Simulation summary

With r2SCAN with spin–orbit coupling, we obtain for p-type conduction in Zn$_2$NBr [Pna2$_1$, #33] a Seebeck coefficient S at T = 600 K and doping concentration 1e+18 cm⁻³ of 756 uV/K, a Seebeck coefficient S at T = 600 K and doping concentration 1e+19 cm⁻³ of 557 uV/K, a Seebeck coefficient S at T = 600 K and doping concentration 1e+20 cm⁻³ of 360 uV/K and a Seebeck coefficient S at T = 600 K and doping concentration 1e+21 cm⁻³ of 174 uV/K. With r2SCAN+rVV10, we obtain for glassy Ta$_{0.88}$Sc$_{0.12}$O$_{2.38}$ (remark: a learned potential made the glass) a high-frequency dielectric constant ε$_∞$ of 4.28 and an ε$_s$ of 18.9.